DFT results

- B4P2AsSb (Amm2), at 10 GPa: DFT (r2SCAN) distance from antimony to the furthest atom in its first coordination sphere 2.155 Å, (V − V$_{0}$)/V$_{0}$ -6.052 %